Simulation summary

formula & space group & system & theory & remark & result \\
\hline
Mg14NiVO16 & P4/mmm & - & r2SCAN+U & - & electron effective mass along c 45 m_0 \\
YZrPb & P4/nmm & - & r2SCAN & - & n(Pb 6p) per atom summed over filled states 3.2; Pb 6p-band center vs. EF (occupied states) -2.27 eV \\
NaSc7C6 & P1 & close pair & r2SCAN & - & calculated largest energy gap near the Fermi level 0.438 eV; calculated gap between the highest occupied and lowest unoccupied levels 0.000 eV \\
GeNi3Si2 & P4mm & - & LDA & - & atomic volume 12.3 Å³ per atom \\
ZrTiHf2O8 & Immm & on the lattice of ZrTiGe2O8 & HSE06 & - & calculated minimum direct band gap 4.821 eV \\
PtI3 (platinum triiodide) & C2/c & I-site Br, site 8f at 0.13 0.43 0.14, in equilibrium with the phases into which the crystal would decompose & r2SCAN+rVV10 with HSE06 band edges & - & E_form (EF at midgap) 0.65 eV \\
SrCaZnN2 & I4mm & - & r2SCAN + spin-orbit coupling & The undoped crystal's own electrons and holes change the coefficient by 10 μV/K or more up to 10¹⁸ per cm³ at 900 K, and the second set's often at heavier doping and lower temperature too. Those values hang on the gap, and on giving electrons and holes the same relaxation time. r2SCAN usually makes a gap too narrow. HSE06 gives these bands a gap of 1.68 eV & intrinsic carrier concentration ni at T = 600 K 4.2e+15 per cm³; intrinsic carrier concentration ni at T = 900 K 3.6e+17 per cm³ \\
RbTl2CrBr6 & R-3 & - & r2SCAN + spin-orbit coupling & - & m_orb(Cr) for M ∥ c 0.012 μ_B; m_orb(Br) for M ∥ c 0.002 μ_B; μ_orb of Cr (spins ∥ a) 0.012 μ_B; μ_orb of Br (spins ∥ a) 0.002 μ_B \\
Mg2Ir2Ga & Immm & - & r2SCAN & - & interband contribution to ε2 at 0.5 eV 22; interband contribution to ε2 at 0.75 eV 22; interband contribution to ε2 at 1 eV 22; interband contribution to ε2 at 1.25 eV 26; interband contribution to ε2 at 1.5 eV 25; interband contribution to ε2 at 2 eV 18 \\
HfTiMoAu & P4mm & - & r2SCAN & - & average Bader volume of Hf 14.3 Å^3; average Bader volume of Ti 10.8 Å^3; average Bader volume of Mo 20.9 Å^3; average Bader volume of Au 24.0 Å^3 \\
CaNbVO6 & P-31c & - & r2SCAN & - & n(Nb 4d) per atom summed over filled states 2.5; occupied Nb 4d band center relative to the valence band maximum -3.51 eV; n(V 3d) per atom summed over filled states 2.8; occupied V 3d band center relative to the valence band maximum -3.46 eV; n(O 2p) per atom summed over filled states 4.9; occupied O 2p band center relative to the valence band maximum -1.99 eV \\
Li2CaThTe4 & P2/m & - & r2SCAN+rVV10 & - & n(Th 6d) per atom summed over filled states 2.4; n(Th 5f) per atom summed over filled states 0.6; occupied Th 5f band center relative to the valence band maximum -1.08 eV; n(Te 5s) per atom summed over filled states 1.7; occupied Te 5s band center relative to the valence band maximum -10.07 eV; n(Te 5p) per atom summed over filled states 4.9 \\
SrPbGeO4 & P212121 & - & r2SCAN & - & wavenumber of the highest-lying longitudinal polar phonon 799 1/cm \\
CdIn4As4S & R3m & Cd-site vacancy & r2SCAN+rVV10 with HSE06 band edges & - & acceptor level (0/−) above Ev 0.04 eV; acceptor level (0/−) below Ec 0.44 eV; double acceptor level (−/2−) above Ev 0.15 eV; double acceptor level (−/2−) below Ec 0.32 eV \\
quartz (silicon dioxide) & P3221 & complex of O-site S and a Li interstitial defect & r2SCAN & the host may rearrange around S_O–Li_i(-1); the host may rearrange around Li_i(-1) & pairing energy (S_O⁰ + Li_i⁻ ⇌ (S_O-Li_i)⁻, > 0 is attractive) 0.71 eV \\
Ba3InCl3F6 & P63/m & at 300 K & r2SCAN & - & median phonon group velocity (heat-carrying modes, κ_max direction) 1.6 km/s; median relaxation time τ of the heat carriers in the direction of maximum thermal conductivity 8.5 ps \\